Simulation summary

Task: estimate the r²SCAN+rVV10 result for NaVTe2 in C2/m.
Answer: magnetisation 0.23 T and spin polarisation at Fermi level 78 %

Task: estimate the r²SCAN+SOC result for LaIrPd in Imma.
Answer: density of states within about 0.2 eV of the Fermi level 0.617 states/eV per atom

Task: estimate the r²SCAN+U result for Rb4CoO4 in P42/nmc.
Answer: net moment 0.00 μB/atom

Task: estimate the r²SCAN+rVV10 with independent particles and G0W0's gap result for LiVWS4 in Pmma (gap: G0W0, wavelength: 589, thickness: 30).
Answer: spread of the onset of absorption between polarisations 0.68 eV, absorption coefficient at 589 nm 16.17 per μm, limiting solar efficiency of a film 30 nm thick 13.3 % and electronic permittivity by independent particles 11.83

Task: estimate the r²SCAN+U result for Cs2AcPuO6 in Fm-3m.
Answer: quadrupole coupling size (O) 3.24 MHz and highest NQR line (O) 0.971 MHz

Q: What does DFT-r2SCAN give for LaPt5Sn2 in Immm?
A: The interband ε2 (0.5 eV) is 82, the interband ε2 (0.75 eV) is 54, the interband ε2 (1 eV) is 39, the interband ε2 (1.25 eV) is 27, the interband ε2 (1.5 eV) is 25 and the interband ε2 (2 eV) is 20.

Task: estimate the DFT-r2SCAN result for CaRh4Ge2 in P42/mnm.
Answer: field gradient Vzz (Ge) 6.93 ×10²¹ V/m², field gradient's asymmetry (Ge) 0.21, quadrupole coupling size (Ge) 32.9 MHz and highest NQR line (Ge) 5.45 MHz

Task: estimate the DFT-r2SCAN result for S substituting for P in Nb4InC2P in P-6m2 (1 in 4).
Answer: density of states within about 0.4 eV of the Fermi level 0.406 states/eV per atom

Task: estimate the HSE06 + spin-orbit coupling result for negative charge carriers (e⁻) in Mg2Al2Se5 in P-3m1.
Answer: Seebeck coefficient at 600 K (doping 1e+18 per cm³) -429 μV/K, Seebeck coefficient at 600 K (doping 1e+19 per cm³) -251 μV/K, Seebeck coefficient at 600 K (doping 1e+20 per cm³) -166 μV/K and Seebeck coefficient at 600 K (doping 1e+21 per cm³) -86 μV/K

Task: estimate the DFT-r2SCAN result for Be2Si2PSb3 in C2 (remark: without LO-TO splitting).
Answer: top optical phonon 551 cm-1

Q: What does r²SCAN+rVV10 give for the (10-1) surface of Ba2GeTe2Se2 in P21/m (ending in Ba over Te)?
A: The outer atoms move out from slab middle (Ba) is -0.28 Å.

Task: estimate the DFT-r2SCAN result for La6RhIr2N in R3.
Answer: unscreened plasma energy of free electrons 0.86 eV, least unscreened plasma energy over polarisations 0.73 eV, lowest plasmon 10.96 eV, sunlight absorbed by an opaque piece 51 %, daylight through a 10 nm film 30 % and width of hyperbolic range 0.00 eV

Q: What does DFT-r2SCAN give for W6Re2PtC7 in R-3m?
A: The computed band gap is 0.00 eV.

Task: estimate the DFT-r2SCAN result for the selenium–vacancy pair moving on the sulfur sublattice in bulk 2H-molybdenum(IV) sulfide (q = 0) (remark: At the highest saddle the closed shell isn't the lowest electronic state; If the spin changes on the way, to 2 unpaired electrons, the barrier in r2SCAN could be as low as 2.49 eV; If the spin changes on the way, to 2 unpaired electrons, the barrier in HSE06 could be as low as 2.41 eV).
Answer: migration barrier (within the (0 0 1) plane) 2.70 eV, top of the highest hop in which the guest moves 2.38 eV and upper bound on the migration barrier (in all three dimensions) 4.92 eV

Task: estimate the DFT-r2SCAN result for Ba2HfTiO6 in P4mm (at 300 K).
Answer: lattice thermal conductivity (a) 6.8 W/(m K), lattice thermal conductivity (b) 6.8 W/(m K) and lattice thermal conductivity (c) 6.4 W/(m K)

Q: What does TPSS give for SrAu2Sn2 in I4/mmm?
A: The volume is 25.6 Å³/atom.

Task: estimate the DFT-r2SCAN result for BeSnAsP in I212121.
Answer: rms displacement at 298 K (Be, a) 0.095 Å, rms displacement at 298 K (Be, b) 0.095 Å, rms displacement at 298 K (Be, c) 0.094 Å, rms displacement at 298 K (Sn, a) 0.083 Å, rms displacement at 298 K (Sn, b) 0.083 Å and rms displacement at 298 K (Sn, c) 0.085 Å

Task: estimate the DFT-r2SCAN result for NaBaBO3 in C2/m.
Answer: mean Bader basin volume (Na) 8.0 Å³, mean Bader basin volume (Ba) 23.1 Å³, mean Bader basin volume (B) 1.6 Å³ and mean Bader basin volume (O) 16.0 Å³

Task: estimate the DFT-r2SCAN result for CaTi4(AsO4)6 in R-3.
Answer: field gradient Vzz (Ca) -5.44 ×10²¹ V/m², field gradient's asymmetry (Ca) 0.00, quadrupole coupling size (Ca) 5.37 MHz, highest NQR line (Ca) 1.15 MHz, field gradient Vzz (As) -2.60 ×10²¹ V/m² and field gradient's asymmetry (As) 1

Q: What does PET-OMat-S (machine-learned potential) give for Co2Pt2Ni3 in C2/m?
A: The volume is 12.3 Å³/atom.

Q: What does DFT-r2SCAN give for Hf3ZrN3 in I-43m?
A: The site moments (Zr) is 0.12 μB.

Task: estimate the r²SCAN + spin-orbit coupling result for Ni2Pt in Pnma.
Answer: magnetic anisotropy constant 1.50 MJ/m³, magnetic anisotropy energy 0.17 meV per magnetic atom, magnetic anisotropy field 5.8 T, magnetic hardness parameter 2.11, bound on the energy product 85 kJ/m³ and spin magnetisation 0.65 T

Task: estimate the DFT-r2SCAN result for La3BiO7 (011) in Cmcm (top layer 2 O, then O and 2 O, from the bulk band edges).
Answer: surface electron affinity 4.21 eV

Task: estimate the DFT-r2SCAN result for TaVP4 in Cm.
Answer: interband ε2 (0.5 eV) 18, interband ε2 (0.75 eV) 20, interband ε2 (1 eV) 17, interband ε2 (1.25 eV) 14, interband ε2 (1.5 eV) 14 and interband ε2 (2 eV) 18

Task: estimate the DFT-r2SCAN result for amorphous SiO2/largely crystalline HfO2 with an oxide layer of 50% Ba and 50% Ga (remark: a learned potential made the glass).
Answer: threshold shift -0.695 V, added thickness 2.565 Å and energy per cation from its crystalline oxide -0.844 eV

Task: estimate the DFT-r2SCAN result for BaMgPt2Ga2 in P-3m1.
Answer: field gradient Vzz (Ba) -13.2 ×10²¹ V/m², field gradient's asymmetry (Ba) 0.00, quadrupole coupling size (Ba) 75.1 MHz, highest NQR line (Ba) 37.5 MHz, field gradient Vzz (Mg) 1.05 ×10²¹ V/m² and field gradient's asymmetry (Mg) 0.00

Task: estimate the r²SCAN+SOC result for MgNbNi2 in P4/mmm (remark: doubtful).
Answer: density of states within about 0.2 eV of the Fermi level 0.593 states/eV per atom

Q: What does r²SCAN + spin-orbit coupling give for p-type transport in ZrSnO4 in I41/a?
A: The Seebeck coefficient at 900 K (doping 1e+18 per cm³) is 912 μV/K, the Seebeck coefficient at 900 K (doping 1e+19 per cm³) is 713 μV/K, the Seebeck coefficient at 900 K (doping 1e+20 per cm³) is 515 μV/K and the Seebeck coefficient at 900 K (doping 1e+21 per cm³) is 318 μV/K.

Task: estimate the r²SCAN + spin-orbit coupling result for InGa2AlS6 in C2/c.
Answer: undoped Seebeck coefficient (best conducting, 900 K) -422 μV/K, undoped Seebeck coefficient (second, 900 K) -934 μV/K and undoped Seebeck coefficient (third, 900 K) -908 μV/K

Task: estimate the DFT-r2SCAN result for Sr2Pt4InGa3 in P-4m2.
Answer: colour CIELAB (L*) 83, colour CIELAB (a*) -4, colour CIELAB (b*) 8 and colour CIELAB (C*) 9

Q: What does DFT-r2SCAN give for FeIn in P4/mmm?
A: The volume is 16.6 Å³/atom.

Task: estimate the DFT-r2SCAN result for YbRh3B2 in P6/mmm.
Answer: mean Bader basin volume (Yb) 14.6 Å³, mean Bader basin volume (Rh) 16.1 Å³ and mean Bader basin volume (B) 7.5 Å³